hafnium tantalum germanide (Hf5TaGe4) (P4/m, tetragonal)
functional: r²SCAN
bulk modulus: 154 GPa

ZrS3 (Cmcm), +1.5% uniaxial strain along [001], other dimensions held
functional: rev-vdW-DF2
calculated band gap: 0.99 eV
measured: unstrained ZrS3 (monoclinic, P21/m): optical gap = 2.17 eV (single crystal, optical transmission)

calcium indium ruthenium oxide (Ca2InRuO6) (C2/m, monoclinic)
functional: r²SCAN
quadrupole coupling size (In): 49.4 MHz
highest NQR line (In): 7.76 MHz
field gradient Vzz (Ru): -0.64 ×10²¹ V/m²
field gradient's asymmetry (Ru): 0.03
quadrupole coupling size (Ru): 7.11 MHz
highest NQR line (Ru): 2.13 MHz

Y3ScO6 (Ia-3), interstitial Sc, in the growth that favours it most
functional: r²SCAN with HSE06 band edges
formation energy with Fermi level at valence band top (charge +3): -9.43 eV
formation energy with Fermi level at valence band top (charge +2): -5.71 eV
formation energy with Fermi level at valence band top (charge +1): -1.27 eV
formation energy with Fermi level at valence band top (charge 0): 3.34 eV
formation energy with Fermi level at valence band top (charge -1): 8.16 eV
formation energy with Fermi level at valence band top (charge -2): 13.28 eV